Crystal; Space group; Case; Theory; Remark; Result
KNaCuCl3; Cmcm; -; r2SCAN; -; energy offset between the first and second valence bands 0.00 eV
Tutton salt Cs₂Zn(SO₄)₂·6H₂O; -; -; r2SCAN; -; "distance between the nearest hydrogen and oxygen atoms 0.98 Å; distance between the nearest sulfur and oxygen atoms 1.48 Å; distance between the nearest zinc and oxygen atoms 2.05 Å; distance between the nearest cesium and oxygen atoms 3.06 Å"
MoGeO2; R-3m; -3% uniaxial strain along [11-20]; SevenNet-0 (machine-learned potential); -; wavenumber of the lowest-lying optical phonon at the Brillouin zone centre (negative if imaginary) 69.33 cm⁻¹
Rh₃La₂Ge₅; Ibam; -; r2SCAN; metallic, and in good metals electrons carry most of the heat; "Pugh's ductility index (B/G) 2.30; longitudinal speed of sound 4.87 km/s; shear sound velocity 2.55 km/s; mean acoustic wave velocity 2.86 km/s; Debye temperature T_D 320 K; minimum lattice thermal conductivity κ_min 0.78 W m-1 K-1"
SrAuZn2In; I4mm; -; r2SCAN; -; "Sr 4d partial density of states at the Fermi level per eV per Sr atom 0.73; Au 5d partial density of states at the Fermi level per eV per Au atom 0.079; Zn 3d partial density of states at the Fermi level per eV per Zn atom 0.009; In 5s partial density of states at the Fermi level per eV per In atom 0.053; In 5p partial density of states at the Fermi level per eV per In atom 0.77"
SmNaS₂; R3̄m; electrons; r²SCAN+SOC; -; "Seebeck coefficient at 600 K and a carrier concentration of 1e+18 cm⁻³ -623 μV/K; Seebeck coefficient at 600 K and a carrier concentration of 1e+19 cm⁻³ -425 μV/K; Seebeck coefficient at 600 K and a carrier concentration of 1e+20 cm⁻³ -233 μV/K; Seebeck coefficient at 600 K and a carrier concentration of 1e+21 cm⁻³ -83 μV/K"
Pm-3m NdCd(110) on Immm Na2PtO2(001); -; -; r²SCAN+rVV10 with HSE06 band edges; "this method failed a lab check: a barrier's change between two metals on one substrate; 4f levels left out"; "n-type Schottky barrier 0.50 eV; p-type Schottky barrier 2.69 eV"
Mo₂W₂C₃ (101̄1); P6₃/mmc; -; PBEsol; -; work function φ 4.9 eV
Ga₂Hf₆B; P6̄2m; -; r2SCAN; -; "σ_abs/V for a small spherical nanoparticle in water at λ = 400–700 nm 16 μm²/μm³; σ_abs/V for a small spherical nanoparticle in water at λ = 700–1350 nm 5.1 μm²/μm³"
ordered Al₂Se₀.₅S₂.₅; Cm; -; r²SCAN+D3(BJ); doubtful; electron band mass 0.41 m_0
NASICON-type LTP; -; electrons; HSE06+SOC; The electrons are so heavy that they may hop rather than move in bands, which the calculation assumes; "maximum PF/τ at 300 K 5.0 ×10¹⁰ W/(m K² s); maximum PF/τ at 600 K 6.9 ×10¹⁰ W/(m K² s); maximum PF/τ at 900 K 7.9 ×10¹⁰ W/(m K² s)"
Hf₃Se₄; P6₃/m; -; r2SCAN; -; "σ_abs/V for a small spherical nanoparticle in water at λ = 400–700 nm 20 μm²/μm³; σ_abs/V for a small spherical nanoparticle in water at λ = 700–1350 nm 11 μm²/μm³"
FePtCaSi₂; I4̄m2; -; r2SCAN; -; wavenumber of the lowest-lying optical phonon at the Brillouin zone centre (negative if imaginary) 167.8 cm⁻¹
Mg2SnF6; P-31m; -; r2SCAN; -; "E_above_hull 66 meV atom⁻¹; crystal binding energy relative to isolated atoms 4.62 eV atom⁻¹; theoretical density 3.83 g/cm³; heat of formation with spin-orbit effects included -3.288 eV atom⁻¹"
MoMgSc₂; Pmmm; -; r2SCAN; -; "bare intraband plasma frequency ħω_p 3.77 eV; unscreened plasma energy (minimum over polarisation directions) 3.35 eV; lowest plasmon frequency 12.46 eV; solar-weighted absorptance of an optically thick sample 41 %; T_lum (film thickness 10 nm) 26 %; width of the hyperbolic frequency range 0.00 eV"
Rb2VO(P2O7); P212121; -; r²SCAN+U; -; "elastic tensor component C44 19.1 GPa; elastic tensor component C55 11.0 GPa; elastic tensor component C66 37.3 GPa"